Nd8Ti8O19Se9 (space group P4/mmm, #123); DFT-r2SCAN; ΔEf: -2.99 eV atom⁻¹
BPS4 (space group I222); HSE06+D3; net magnetic moment μ: 0.00 Bohr magnetons per atom